Formula & Symmetry & Method & Spin polarization of the current (negative for minority spin) [%] & Smallest principal plasma frequency [eV] & Highest Drude plasma frequency along any direction [eV] & ρλ [10⁻¹⁶ Ω m²] & Product of bulk resistivity and mean free path along the most favourable axis [10⁻¹⁶ Ω m²] & ρλ figure of merit along the least favorable axis [10⁻¹⁶ Ω m²] \\
\hline
IrPt2Au & P4/mmm & r²SCAN & 0.00 & 4.45 & 6.11 & 8.4 & 7.0 & 14.3 \\
Au₅LiSi & P4/mmm, tetragonal & r²SCAN & 0.00 & 7.00 & 7.01 & 11.4 & 11.3 & 11.6 \\